First-principles data

1. Ta2V3Si [P6_3/mmc, no. 194]: r2SCAN reflectance at a wavelength of 450 nm 56 %, reflectance at a wavelength of 550 nm 57 %, reflectance at a wavelength of 633 nm 61 %, reflectance at a wavelength of 650 nm 61 %
2. CaAu7Zn5 [Imm2]: r2SCAN reflectance at a wavelength of 450 nm 72 %, reflectance at a wavelength of 550 nm 76 %, reflectance at a wavelength of 633 nm 77 %, reflectance at a wavelength of 650 nm 77 %
3. CaLaAuSn [F-43m, no. 216]: r2SCAN reflectance at a wavelength of 450 nm 60 %, reflectance at a wavelength of 550 nm 58 %, reflectance at a wavelength of 633 nm 49 %, reflectance at a wavelength of 650 nm 48 %
4. La2Pd3Cu2 [Cmcm, no. 63]: r2SCAN reflectance at a wavelength of 450 nm 46 %, reflectance at a wavelength of 550 nm 48 %, reflectance at a wavelength of 633 nm 51 %, reflectance at a wavelength of 650 nm 52 %
5. Sr2ZrPt7Ge3 [I-4m2, no. 119]: r2SCAN reflectance at a wavelength of 450 nm 49 %, reflectance at a wavelength of 550 nm 55 %, reflectance at a wavelength of 633 nm 57 %, reflectance at a wavelength of 650 nm 57 %
6. HfPt6Sn [P4/mmm, no. 123]: r2SCAN reflectance at a wavelength of 450 nm 61 %, reflectance at a wavelength of 550 nm 54 %, reflectance at a wavelength of 633 nm 57 %, reflectance at a wavelength of 650 nm 58 %
7. La3Mg2Ga [Cmmm, no. 65]: r2SCAN reflectance at a wavelength of 450 nm 57 %, reflectance at a wavelength of 550 nm 60 %, reflectance at a wavelength of 633 nm 60 %, reflectance at a wavelength of 650 nm 60 %
8. PtZnGa2 [Cmcm, no. 63]: r2SCAN reflectance at a wavelength of 450 nm 56 %, reflectance at a wavelength of 550 nm 56 %, reflectance at a wavelength of 633 nm 56 %, reflectance at a wavelength of 650 nm 57 %
9. La2Cu2AsO2Te [P4mm, no. 99]: r2SCAN reflectance at a wavelength of 450 nm 29 %, reflectance at a wavelength of 550 nm 24 %, reflectance at a wavelength of 633 nm 20 %, reflectance at a wavelength of 650 nm 19 %
10. Y3PdGe3 [C2/m, no. 12]: r2SCAN reflectance at a wavelength of 450 nm 44 %, reflectance at a wavelength of 550 nm 44 %, reflectance at a wavelength of 633 nm 43 %, reflectance at a wavelength of 650 nm 43 %
11. Heusler Co2HfAl: r2SCAN reflectance at a wavelength of 450 nm 47 %, reflectance at a wavelength of 550 nm 43 %, reflectance at a wavelength of 633 nm 46 %, reflectance at a wavelength of 650 nm 46 %
12. YbAg2Si2 [I4/mmm]: r2SCAN reflectance at a wavelength of 450 nm 41 %, reflectance at a wavelength of 550 nm 42 %, reflectance at a wavelength of 633 nm 44 %, reflectance at a wavelength of 650 nm 44 %
13. SrIr2GaSi [P4/nmm, no. 129]: r2SCAN reflectance at a wavelength of 450 nm 50 %, reflectance at a wavelength of 550 nm 54 %, reflectance at a wavelength of 633 nm 55 %, reflectance at a wavelength of 650 nm 55 %
14. Sr2AgZn7 [P-4m2]: r2SCAN reflectance at a wavelength of 450 nm 71 %, reflectance at a wavelength of 550 nm 74 %, reflectance at a wavelength of 633 nm 78 %, reflectance at a wavelength of 650 nm 78 %
15. Y4Mg [R-3m, no. 166]: r2SCAN reflectance at a wavelength of 450 nm 52 %, reflectance at a wavelength of 550 nm 57 %, reflectance at a wavelength of 633 nm 58 %, reflectance at a wavelength of 650 nm 58 %
16. MgTiIrGa [F-43m]: r2SCAN reflectance at a wavelength of 450 nm 52 %, reflectance at a wavelength of 550 nm 46 %, reflectance at a wavelength of 633 nm 62 %, reflectance at a wavelength of 650 nm 63 %